## BaPt2Zn4, (100)-oriented film, about 8 Å thick (on the ordered crystal's own axes), with Ga for the outermost Zn
PBEsol results
work function Φ: 3.92 eV

## tetragonal Sc2MnAl (P4/mmm, #123)
r2SCAN results
occupation n_3d per Sc atom: 2.0
occupied Sc 3d band centre relative to EF: -1.57 eV
occupation n_3d per Mn atom: 5.5
occupied Mn 3d band centre relative to EF: -3.11 eV
occupation n_3p per Al atom: 2.6
occupied Al 3p band centre relative to EF: -2.33 eV

## Ti2Sn3 (Cmce), neutral Sn vacancy, site 8e at 0.25 0.02 0.25, Sn-rich
r2SCAN results
formation energy without structural relaxation: 1.85 eV
variation of the total magnetic moment: 0.0 μB

## trigonal YHf2N3 (P-3m1, #164), -1% uniaxial strain along [0001]
PBEsol results
lowest zone-centre optic mode frequency (negative when imaginary): 105.7 cm^-1

## trigonal Ge3SiO8 (P3221, #154), at 600 K
r2SCAN results
lattice thermal conductivity (κl) along [100]: 2.0 W m⁻¹ K⁻¹
lattice contribution to the b-axis thermal conductivity: 2.0 W m⁻¹ K⁻¹
lattice thermal conductivity along the c axis: 4.2 W m⁻¹ K⁻¹

## cubic CaAg4Au (F-43m, #216)
r2SCAN results
imaginary part of the interband dielectric function at 0.5 eV: 38
imaginary part of the interband dielectric function at 0.75 eV: 43
imaginary part of the interband dielectric function at 1 eV: 42
imaginary part of the interband dielectric function at 1.25 eV: 28
imaginary part of the interband dielectric function at 1.5 eV: 19
imaginary part of the interband dielectric function at 2 eV: 9.0

## CoAsO4 (P2/m)
G0W0+BSE results
energy of the first bright exciton: 4.034 eV

## trigonal Ga6As5Sb (P3m1, #156), neutral vacant Ga site (Va_Ga) (site 2 of 6), 36-atom cell
PBEsol results
remark: doubtful: the moment doesn't fit the electron count, so bands are partly filled on this k-mesh
theoretical gap between the highest occupied and lowest unoccupied levels: 0.000 eV

## monoclinic K3TlY2O6 (C2/m, #12)
r2SCAN results
r2SCAN Eg w/o SOC: 2.55 eV

## tetragonal Ba8HfTi7O24 (I4mm, #107)
r2SCAN results
CBM effective mass: 0.75 m0

## triclinic Bi4V2O11 (P-1, #2)
r2SCAN results
frequency of the highest phonon mode: 953 cm^-1
highest zone-center longitudinal optical phonon frequency: 953 cm^-1
mean phonon frequency: 313 cm^-1
TD derived from the average phonon frequency: 600 K
widest gap in the phonon density of states: 196 cm^-1
ZPE: 58.2 meV per atom

## orthorhombic Ra2CrF6 (Cmce, #64)
r2SCAN+U results
opposite-spin valence band edge below the VBM: 4.37 eV
absolute difference between majority- and minority-spin CBM energies: 0.15 eV

## rhombohedral CaSn2I6 (R-3m, #166)
r2SCAN + SOC results
spin-orbit-induced spin splitting in the valence band: 0.00 meV
spin-splitting parameter α of the valence band: 0.00 eV Å
conduction-electron spin splitting: 0.00 meV
conduction-band spin-splitting constant α: 0.00 eV Å

## tetragonal MnFePtNi5 (P4/mmm, #123)
PBEsol results
ρ: 10.89 g cm⁻³
avg. NN distance rNN: 2.503 angstrom
unit cell dimension a: 3.587 angstrom
c: 7.103 angstrom
mean bond length between the Pt site and its 12 nearest neighbours: 2.550 angstrom

## tetragonal AgCd2AlTe4 (I-42m, #121)
PET-MAD-S 1.6+D3(BJ) (machine-learned potential) results
G_VRH: 13.63 GPa
Young's modulus (Voigt–Reuss–Hill average): 37.07 GPa
elastic constant C11: 54.83 GPa
elastic constant C12: 38.98 GPa
elastic constant C13: 38.67 GPa
elastic constant C33: 53.39 GPa

## tetragonal DyCo2Ge2(100) surface (I4/mmm, #139), 3.9 Å film
PBEsol results
electronic DOS in a window of about ±0.2 eV centered on the Fermi energy: 2.244 states/eV per atom
spin polarisation in the vicinity of the Fermi level: -72.76 %
maximum local spin moment: 4.602 μB